[r2SCAN meta-GGA] Mg2NbPt9 (P4/mmm): interband part of Im ε(ω) at a photon energy of 0.5 eV = 32, interband part of Im ε(ω) at a photon energy of 0.75 eV = 37, interband part of Im ε(ω) at a photon energy of 1 eV = 44, interband part of Im ε(ω) at a photon energy of 1.25 eV = 35, interband part of Im ε(ω) at a photon energy of 1.5 eV = 34, interband part of Im ε(ω) at a photon energy of 2 eV = 46
[r2SCAN meta-GGA] tetragonal LaNaNb2O7 (I-4m2): E_form = -3.06 eV/atom
[vdW-DF3-opt2] orthorhombic BaIn2La2Se7 (Pbam): cell length a = 12.098 angstrom, b-axis lattice constant = 12.903 angstrom, lattice parameter c = 4.202 angstrom
[r2SCAN meta-GGA] orthorhombic AlCuMg14O16 (Pmmm), (010) surface (remark: may be polar): surface energy σ = 1.05 J/m²
[WC] orthorhombic AgAuLa2Sn4 (Amm2): calculated band gap = 0.00 eV
[r2SCAN+rVV10] amorphous Si79Al11Zn10 oxide (remark: a learned potential made the glass; the cells have voids): dielectric constant (electronic part) = 2.29, static dielectric constant = 4.63
[r2SCAN meta-GGA] tetragonal KLiSi2 (I4_1/acd): volume per atom = 28.7 Å³ per atom
[r2SCAN meta-GGA] tetragonal AgPd2Y (P4/mmm): free-carrier plasma energy without interband screening = 2.89 eV, smallest eigenvalue of the unscreened plasma frequency tensor = 2.53 eV, lowest plasmon frequency = 8.83 eV, opaque-surface solar absorptance α_sol = 44 %, visible transmittance T_vis at a film thickness of 10 nm = 23 %, energy width ΔE of the hyperbolic window = 0.00 eV
[r2SCAN+rVV10] monoclinic CrNa3Te6Ti2 (C2/m): magnetization M = 0.42 μ_B/atom
[MS-PBEl] rhombohedral Au2Ti3Zr3 (R32), lattice parameters set to Ti3Nb3Au2 values: N(E) within ~0.2 eV of EF = 0.839 states/eV per atom
[r2SCAN meta-GGA] amorphous Fe68P19B13 (remark: a learned potential made the glass): mass density ρm = 6.88 g/cm^3
[DFT (PBEsol)] hexagonal LuPPt (P-6m2), (11-20) surface, 8.1 Å thick: WF = 4.16 eV
[r2SCAN and r2SCAN+rVV10] TlSmTe2 (R-3m): static dielectric constant ε0 = 20.5
[HISS] Cs2SrMgBi2 (P-4m2), neutral Cs vacancy, 24-atom cell (remark: doubtful: the k-mesh, or the interpolation on it, may be too coarse): calculated widest gap in the density of states around EF = 0.949 eV, calculated gap between the highest occupied and lowest unoccupied levels = 0.064 eV
[r2SCAN with HSE06 band edges] monoclinic GeN4SiZn2 (P2_1), antimony on the germanium site, Δμ from equilibrium with the host's decomposition products: formation energy at the VBM for charge state +1 = 0.30 eV
[r2SCAN+rVV10] rhombohedral BiCd2O6Y (R3): mh* (harmonic average over directions) = 3.488 m_0